Computed values

CoLi2SiO4 (space group No. 121) (double counting: following, kelvin: 600) was studied in PBEsol+DMFT at 600 K, where its DMFT magnetic-ion character of the band-edge states (lesser of the two edge values, 0 if there is no gap or a broad band defines it) equals 77 % and its average long-lived magnetic moment of the Co atoms from DMFT equals 2.9 μB.

FeScO4H2 (space group No. 9) (double counting: following, kelvin: 600) was studied in PBEsol+DMFT at 600 K, where its DMFT magnetic-ion character of the band-edge states (lesser of the two edge values, 0 if there is no gap or a broad band defines it) equals 41 %.

Within PBEsol+DMFT at 600 K with a fixed double counting, Co3Si (space group No. 225) (double counting: fixed, kelvin: 600) is found to have a DMFT magnetic-ion character of the band-edge states (lesser of the two edge values, 0 if there is no gap or a broad band defines it) of 0.0 % and an average long-lived magnetic moment of the Co atoms from DMFT of 0.8 μB.

Ni4Mn4Li3Ge4 (space group No. 215) (double counting: fixed, kelvin: 600) was studied in PBEsol+DMFT at 600 K with a fixed double counting, where its DMFT magnetic-ion character of the band-edge states (lesser of the two edge values, 0 if there is no gap or a broad band defines it) equals 0.0 %.

MnP2O6 (space group No. 15) (double counting: following, kelvin: 600) was studied in PBEsol+DMFT at 600 K, where its DMFT magnetic-ion character of the band-edge states (lesser of the two edge values, 0 if there is no gap or a broad band defines it) equals 22 % and its average long-lived magnetic moment of the Mn atoms from DMFT equals 4.9 μB.

Within PBEsol+DMFT at 600 K, Mn(OH)3 (space group Cc) (double counting: following, kelvin: 600) is found to have a DMFT magnetic-ion character of the band-edge states (lesser of the two edge values, 0 if there is no gap or a broad band defines it) of 63 %.

Within PBEsol+DMFT at 600 K with a fixed double counting, SnCoNi2 (space group No. 63) (double counting: fixed, kelvin: 600) is found to have a DMFT magnetic-ion character of the band-edge states (lesser of the two edge values, 0 if there is no gap or a broad band defines it) of 0.0 %.

lambda-MnO2 (u: 9.0, double counting: following, kelvin: 600) was studied in PBEsol+DMFT at 600 K with U = 9 eV, where its DMFT magnetic-ion character of the band-edge states (lesser of the two edge values, 0 if there is no gap or a broad band defines it) equals 58 %.

AlCrO3 (space group R-3) (double counting: following, kelvin: 600) was studied in PBEsol+DMFT at 600 K, where its DMFT magnetic-ion character of the band-edge states (lesser of the two edge values, 0 if there is no gap or a broad band defines it) equals 74 % and its average long-lived magnetic moment of the Cr atoms from DMFT equals 2.9 μB.

CuRbCl3 (space group No. 140) (double counting: fixed, kelvin: 600) was studied in PBEsol+DMFT at 600 K with a fixed double counting, where its DMFT magnetic-ion character of the band-edge states (lesser of the two edge values, 0 if there is no gap or a broad band defines it) equals 0.0 %.

SnCoFeTi (space group No. 166) (u: 6.7, j: 0.82, double counting: fixed, kelvin: 600) was studied in PBEsol+DMFT at 600 K with U = 6.7 eV, J = 0.82 eV and a fixed double counting, where its DMFT magnetic-ion character of the band-edge states (lesser of the two edge values, 0 if there is no gap or a broad band defines it) equals 0.0 %.

Within PBEsol+DMFT at 600 K, ordered K0.5Na0.5MnO2 (space group No. 59) (double counting: following, kelvin: 600) is found to have a DMFT magnetic-ion character of the band-edge states (lesser of the two edge values, 0 if there is no gap or a broad band defines it) of 57 %.

CoNiAs (space group F-43m) (double counting: fixed, kelvin: 600) was studied in PBEsol+DMFT at 600 K with a fixed double counting, where its DMFT magnetic-ion character of the band-edge states (lesser of the two edge values, 0 if there is no gap or a broad band defines it) equals 0.0 %.

Cu2TcCl6 (space group R-3) (double counting: following, kelvin: 600) was studied in PBEsol+DMFT at 600 K, where its DMFT magnetic-ion character of the band-edge states (lesser of the two edge values, 0 if there is no gap or a broad band defines it) equals 3 %.

Within PBEsol+DMFT at 600 K, WVNaCl6 (space group No. 149) (double counting: following, kelvin: 600) is found to have a DMFT magnetic-ion character of the band-edge states (lesser of the two edge values, 0 if there is no gap or a broad band defines it) of 0.0 %.

Within PBEsol+DMFT at 600 K, CsFeF3 (space group C2/c) (double counting: following, kelvin: 600) is found to have a DMFT magnetic-ion character of the band-edge states (lesser of the two edge values, 0 if there is no gap or a broad band defines it) of 91 %.

RhNi5Co (space group No. 8) (double counting: fixed, kelvin: 600) was studied in PBEsol+DMFT at 600 K with a fixed double counting, where its DMFT magnetic-ion character of the band-edge states (lesser of the two edge values, 0 if there is no gap or a broad band defines it) equals 0.0 %.

Within PBEsol+DMFT at 600 K, Li3FeN2 (space group Ibam) (double counting: following, kelvin: 600) is found to have a DMFT magnetic-ion character of the band-edge states (lesser of the two edge values, 0 if there is no gap or a broad band defines it) of 42 % and an average long-lived magnetic moment of the Fe atoms from DMFT of 4.2 μB.

Mn3Ge2Sb (space group Cmcm) (double counting: fixed, kelvin: 600) was studied in PBEsol+DMFT at 600 K with a fixed double counting, where its DMFT magnetic-ion character of the band-edge states (lesser of the two edge values, 0 if there is no gap or a broad band defines it) equals 0.0 %.

TiCrSbO6 (space group No. 102) was studied in PBEsol+DMFT at 600 K, where its DMFT magnetic-ion character of the band-edge states (lesser of the two edge values, 0 if there is no gap or a broad band defines it) equals 7 % and its average long-lived magnetic moment of the Cr atoms from DMFT equals 2.9 μB.

Within PBEsol+DMFT at 600 K, MnMgCl4 (space group No. 10) (double counting: following, kelvin: 600) is found to have a DMFT magnetic-ion character of the band-edge states (lesser of the two edge values, 0 if there is no gap or a broad band defines it) of 53 % and an average long-lived magnetic moment of the Mn atoms from DMFT of 4.9 μB.

Within PBEsol+DMFT at 600 K with a fixed double counting, CoMnNdSiC (space group No. 12) (double counting: fixed, kelvin: 600) (remark: 4f levels left out) is found to have a DMFT magnetic-ion character of the band-edge states (lesser of the two edge values, 0 if there is no gap or a broad band defines it) of 0.0 %.

Ni2BiLaO6 (space group No. 146) (double counting: following, kelvin: 600) was studied in PBEsol+DMFT at 600 K, where its DMFT magnetic-ion character of the band-edge states (lesser of the two edge values, 0 if there is no gap or a broad band defines it) equals 4 %.

Within PBEsol+DMFT at 600 K with J = 0.35 eV, CrBO3 (space group R-3c) (j: 0.35, double counting: following, kelvin: 600) is found to have a DMFT magnetic-ion character of the band-edge states (lesser of the two edge values, 0 if there is no gap or a broad band defines it) of 88 %.